r2SCAN gives O₁₂P₄RbSm in C2/c a constant-volume heat capacity (Cv, 50 K) of 59 J/(mol K), a constant-volume heat capacity (Cv, 100 K) of 131 J/(mol K), a constant-volume heat capacity (Cv, 200 K) of 229 J/(mol K), a constant-volume heat capacity (Cv, 298 K) of 290 J/(mol K), a constant-volume heat capacity (Cv, 600 K) of 383 J/(mol K) and a constant-volume heat capacity (Cv, 1000 K) of 421 J/(mol K).
r2SCAN predicts that FeMn₅ in Cmmm has a constant-volume heat capacity (Cv, 50 K) of 28.8 J/(mol K), a constant-volume heat capacity (Cv, 100 K) of 85.2 J/(mol K), a constant-volume heat capacity (Cv, 200 K) of 127.8 J/(mol K), a constant-volume heat capacity (Cv, 298 K) of 139.2 J/(mol K), a constant-volume heat capacity (Cv, 600 K) of 147.0 J/(mol K) and a constant-volume heat capacity (Cv, 1000 K) of 148.8 J/(mol K).
r2SCAN gives AsOYZn in R3̄m a constant-volume heat capacity (Cv, 50 K) of 22.8 J/(mol K), a constant-volume heat capacity (Cv, 100 K) of 53.2 J/(mol K), a constant-volume heat capacity (Cv, 200 K) of 80.4 J/(mol K), a constant-volume heat capacity (Cv, 298 K) of 89.6 J/(mol K), a constant-volume heat capacity (Cv, 600 K) of 97.2 J/(mol K) and a constant-volume heat capacity (Cv, 1000 K) of 98.8 J/(mol K).
r2SCAN+U+rVV10 predicts that MnHfBr6 in P-31c has a constant-volume heat capacity (Cv, 50 K) of 95.2 J/(mol K), a constant-volume heat capacity (Cv, 100 K) of 154.4 J/(mol K), a constant-volume heat capacity (Cv, 200 K) of 185.6 J/(mol K), a constant-volume heat capacity (Cv, 298 K) of 192.8 J/(mol K), a constant-volume heat capacity (Cv, 600 K) of 197.6 J/(mol K) and a constant-volume heat capacity (Cv, 1000 K) of 199.2 J/(mol K).
r2SCAN+rVV10 predicts that palladium selenite (PdSeO₃) in C2/m has a constant-volume heat capacity (Cv, 50 K) of 20.5 J/(mol K), a constant-volume heat capacity (Cv, 100 K) of 45.0 J/(mol K), a constant-volume heat capacity (Cv, 200 K) of 76.0 J/(mol K), a constant-volume heat capacity (Cv, 298 K) of 94.0 J/(mol K), a constant-volume heat capacity (Cv, 600 K) of 114.5 J/(mol K) and a constant-volume heat capacity (Cv, 1000 K) of 121.0 J/(mol K).
r2SCAN gives Ga₃Ta₅ in I4/mcm a constant-volume heat capacity (Cv, 50 K) of 62.4 J/(mol K), a constant-volume heat capacity (Cv, 100 K) of 132.8 J/(mol K), a constant-volume heat capacity (Cv, 200 K) of 177.6 J/(mol K), a constant-volume heat capacity (Cv, 298 K) of 188.8 J/(mol K), a constant-volume heat capacity (Cv, 600 K) of 196.8 J/(mol K) and a constant-volume heat capacity (Cv, 1000 K) of 198.4 J/(mol K).
r2SCAN gives L12 FePt₃ a constant-volume heat capacity (Cv, 50 K) of 36.4 J/(mol K), a constant-volume heat capacity (Cv, 100 K) of 72.8 J/(mol K), a constant-volume heat capacity (Cv, 200 K) of 91.6 J/(mol K), a constant-volume heat capacity (Cv, 298 K) of 96.0 J/(mol K), a constant-volume heat capacity (Cv, 600 K) of 98.8 J/(mol K) and a constant-volume heat capacity (Cv, 1000 K) of 99.6 J/(mol K).
r2SCAN+U predicts that CoAl2O4 in Fd-3m has a constant-volume heat capacity (Cv, 50 K) of 6.3 J/(mol K), a constant-volume heat capacity (Cv, 100 K) of 28.7 J/(mol K), a constant-volume heat capacity (Cv, 200 K) of 82.6 J/(mol K), a constant-volume heat capacity (Cv, 298 K) of 118.3 J/(mol K), a constant-volume heat capacity (Cv, 600 K) of 156.8 J/(mol K) and a constant-volume heat capacity (Cv, 1000 K) of 168.0 J/(mol K). In experiments on it, the heat capacity is 132.23 J/(mol K) (298 K).